Simulation summary

Formula; Symmetry; Functional; Remark; Result
Sr2PtPd3; R-3m; OFR2; -; "volume of the unit cell (hexagonal axes, 18 atoms) 354.7 Å³; volume per atom 19.70 Å³"
Ca₂Hg₆S₅Se₃; P3m1; DFT (r2SCAN); -; "volume of the unit cell 458.9 Å³; number of atoms in the cell 16"
Hf₂VC; P6₃/mmc; hybrid DFT (HSE06); -; volume of the unit cell (8 atoms) 130.8 Å³
MnFe₅; P6/mmm; PET-OMat-S (machine-learned potential); -; volume of the unit cell (Z = 1) 64.63 Å³
TaNb₂Au₆Al₃; Cmmm; HSEsol; -; volume of the unit cell (24 atoms) 390.4 Å³
VMn3Al2C2; P63/mmc; DFT (r2SCAN); -; volume of the unit cell (32 atoms) 369.0 Å³
MgV₂O₄(OH)₂; Pnma; DFT (r2SCAN); -; "volume of the unit cell 410.1 Å³; number of formula units Z 4"
fcc Cu; -; EAM (force field); -; "volume of the unit cell 47.24 Å³; number of atoms in the cell 4"
CsI; Amm2; DFT (PBE); -; "volume of the unit cell 9477 Å³; number of atoms in the cell 40; volume per atom 236.9 Å³"
LiPdGa6; P4/mmm; MACE-MPA-0 (machine-learned potential); doubtful: it relaxed to a cell whose proportions differ from the given one's by over 8%; "volume of the unit cell 152.9 Å³; number of formula units Z 1"
Sc₃Ni₄Si₄; Immm; DFT (PBE); -; "volume of the unit cell 314.6 Å³; number of atoms in the cell 22"
ZnCr₂Se₄; Fd-3m; DFT (r2SCAN); -; "volume of the unit cell 1169 Å³; number of atoms in the cell 56"
Mg₂CrSO₈; Amm2; DFT (PBEsol); -; "volume of the unit cell 277.9 Å³; number of atoms in the cell 24"
Ti3NbN4; Pm-3m; DFT (r2SCAN); -; "volume of the unit cell 78.97 Å³; number of atoms in the cell 8; volume per atom 9.871 Å³"
Zr₂Sn₂S₇; R-3m; r²SCAN+rVV10; -; "volume of the unit cell (hexagonal axes) 758.0 Å³; number of atoms in the cell 33; volume per atom 22.97 Å³"
NaCl-type AlAs; -; DFT (r2SCAN); -; "volume of the unit cell 145.4 Å³; number of formula units Z 4"